First-principles data

TlHPO3 in P21/c, holes by r2SCAN + SOC → S at carrier concentration 1e+18 cm⁻³ and T = 900 K 738 μV K⁻¹, S at carrier concentration 1e+19 cm⁻³ and T = 900 K 539 μV K⁻¹, S at carrier concentration 1e+20 cm⁻³ and T = 900 K 341 μV K⁻¹, S at carrier concentration 1e+21 cm⁻³ and T = 900 K 146 μV K⁻¹
Mn2RbTe4 in P2/m by r2SCAN+DMFT at 600 K with a fixed double counting, paramagnetic, with an assumed rate for phonons (remark: sensitive to the assumed scattering) → S (DMFT, 600 K) 8.9 μV K⁻¹
C2FKO6Pb2 in P63/mmc, atomically thin sheet, 1-layer slab by DFT-LDA → surface ionization energy 5.5 eV
Cd(0001) on Mo2N(101) (anti-anatase structure) by r2SCAN+rVV10 → work of separation (WoS) 1.98 J/m², adhesion energy Wad (capped at twice the metal's surface energy) 0.919 J/m², wetting angle 0 degrees, interfacial spacing d 2.10 Å
pyrite-type FeSe2, V_{Se} center, under the most favorable growth conditions for the defect by r2SCAN with HSE06 band edges → E_form at the VBM (q = +1) 1.65 eV, E_form at the VBM (q = 0) 3.19 eV, E_form at the VBM (q = -1) 4.88 eV
Al3AsSb2 in P63mc by PET-MAD-S 1.6 (machine-learned potential) → C44 25.58 GPa, VRH Poisson's ratio 0.270, HV (empirical estimate) 4.622 GPa, polycrystalline longitudinal sound velocity 4.895 km s⁻¹, shear sound speed (polycrystalline) 2.750 km s⁻¹, θD from the mean sound velocity 302.5 K
MnP2Rb2S6 in P21/c by r2SCAN+rVV10 → ΔE_hull 0.0 meV/atom, crystal binding energy relative to isolated atoms 3.73 eV/atom, volumetric mass density 2.87 g cm⁻³
Fe4P2Ti in P42/mnm by r2SCAN meta-GGA → Vzz at the Ti nucleus 0.50 ×10²¹ V/m², asymmetry parameter η of the Ti EFG tensor 0.38, Ti NQCC (absolute value) 3.00 MHz, highest NQR transition frequency for Ti 0.633 MHz, Vzz at the Fe nucleus -3.25 ×10²¹ V/m², asymmetry parameter η of the Fe EFG tensor 0.45
Na3CrCl6 in P-31c by r2SCAN+U → electron effective mass mn* (density of states) 7.4 mₑ, effective conduction band density of states (300 K) 5.1e+20 cm⁻³, energy offset of the next same-spin conduction band 0.00 eV, separation between the spin-up and spin-down conduction band minima 1.37 eV, hole effective mass 12 mₑ, DOS effective mass m*_DOS (holes) 13 mₑ
a-Fe39Co33B28 by r2SCAN meta-GGA (remark: a learned potential made the glass) → gravimetric density 7.618 g cm⁻³, CN_avg 12.08, mean bond length 2.392 Å, per-atom formation energy -0.024 eV/atom
Br6PuRbTi in Cc by r2SCAN+U+rVV10 → magnetization M 0.8 μB/atom
HfS4W in C2/m by r2SCAN+D3(BJ) → V/N 20 A^3/atom
monoclinic HfO2, N_{O}-S_{O} complex by PBE0 (remark: N_O–S_O(+5) may not be converged; the host may rearrange around N_O(+3); a level of N_O–S_O may be missing) → association energy for N_{O}^+3 + S_{O}^+2 -> (N_{O}-S_{O})^+5 (energy released on pairing) 2.08 eV
Mg2PtY in Cmcm by r2SCAN meta-GGA → V/N 22 A^3/atom
AsBa2Pd2 in C2/m by r2SCAN+rVV10 → As 4p orbital occupancy per atom 4.3, As 4p-band center vs. EF (occupied states) -2.71 eV
CaEuU2O8 in R-3m by r2SCAN meta-GGA → calculated Eg 0.0 eV
Ta2O3(TeO3)2 in P21/c, Te vacancy, site 4e at 0.13 0.64 0.82 by r2SCAN with HSE06 band edges → double donor level (+2/+1) above Ev 0.91 eV, double donor level (+2/+1) below Ec 3.76 eV, donor level (+1/0) above Ev 1.61 eV, donor level (+1/0) below Ec 3.06 eV, transition level (0/−4) above Ev 2.24 eV, transition level (0/−4) below Ec 2.43 eV
SnMoF6 in C2/m by r2SCAN+U and HSE06 → strongest infrared line wavenumber 467 cm⁻¹, intensity of the strongest infrared line 1213 km/mol, ΣI_IR 4430 km/mol, highest polar LO phonon frequency 632 cm⁻¹
AgLa2LiO2S2 in P-4m2 by r2SCAN meta-GGA → Vzz at the Li nucleus -0.021 ×10²¹ V/m², asymmetry parameter η of the Li EFG tensor 0.00, Li NQCC (absolute value) 0.020 MHz, highest NQR transition frequency for Li 0.010 MHz, Vzz at the Ag nucleus -1.92 ×10²¹ V/m², asymmetry parameter η of the Ag EFG tensor 0.00
(11-20) LuS2Tl surface in R-3m, 7.7 Å slab by GAM (remark: doubtful: it includes the strain energy of another functional's geometry) → specific surface energy 0.5 J/m²
Sr4Mg3Pd2 in C2/m by r2SCAN meta-GGA → optical reflectivity R at 450 nm 49 %, optical reflectivity R at 550 nm 64 %, optical reflectivity R at 633 nm 67 %, optical reflectivity R at 650 nm 68 %
N4Sr3W in Pmn21 by r2SCAN shifted to the HSE06 gap → photon energy at which the direct absorption coefficient reaches 1 μm⁻¹ 3.49 eV, calculated E_onset − Eg 0.36 eV, photon energy at which the direct absorption coefficient reaches 10 μm⁻¹ 3.86 eV, optical absorption coefficient for vertical transitions at a wavelength of 589 nm 0.00 per μm, ideal PCE at 0.5 μm absorber thickness (direct transitions only) 1.4 %
Ba6Au3O in Cmc21 by r2SCAN meta-GGA → C44 6.4 GPa, C55 6.8 GPa, C66 6.5 GPa
S2SnSr in Cm, electrons in the conduction band by HSE06 + SOC → S at carrier concentration 1e+18 cm⁻³ and T = 600 K -475 μV K⁻¹, S at carrier concentration 1e+19 cm⁻³ and T = 600 K -280 μV K⁻¹, S at carrier concentration 1e+20 cm⁻³ and T = 600 K -112 μV K⁻¹
Ca3O6RhSc in R-3c by r2SCAN meta-GGA → static dielectric constant ε0 15
CTl2Y6 in Fm-3m by r2SCAN meta-GGA (remark: the magnetic order is undecided) → maximum atomic magnetic moment μ_max 0.07 μ_B, magnetisation μ0M 0.06 T, magnitude of the spin polarisation of the Fermi-level density of states 2 %, energy by which FM order is favored over the best competing order 4 meV per magnetic atom
CoGe2 in Fm-3m by r2SCAN meta-GGA → Co 3d orbital occupancy per atom 8.1, Co 3d-band center vs. EF (occupied states) -1.67 eV, Ge 4s orbital occupancy per atom 1.4, Ge 4s-band center vs. EF (occupied states) -8.90 eV, Ge 4p orbital occupancy per atom 2.7, Ge 4p-band center vs. EF (occupied states) -4.15 eV
CuMn4Ti5 in P4/mmm by r2SCAN meta-GGA → magnetization M 0.0 μB/atom
Co3Hf2Ru in P63/mmc by r2SCAN meta-GGA → V/N 14 A^3/atom
Cu2C5NH4SBr in Pc by r2SCAN meta-GGA → average Bader charge of N -1.32 e, average Bader charge of H 0.08 e, average Bader charge of Cu 0.54 e, average Bader charge of C 0.17 e, average Bader charge of S -0.38 e, average Bader charge of Br -0.58 e
GaHfRh in Pnma by r2SCAN meta-GGA (remark: doubtful: it includes the strain energy of another functional's geometry) → enthalpy of formation -0.8 eV/atom
Ba2Ca3Mg2 in Cmmm, (010) surface, ending in Ba over Mg by r2SCAN meta-GGA → scalar surface stress ½ Tr f (positive if tensile) 0.0 N/m